Computed values

formula  symmetry  functional  mean Bader basin volume (Cr) [Å³]  mean Bader basin volume (Fe) [Å³]
CrFe7  Fm-3m  DFT-r2SCAN  11.2  12.3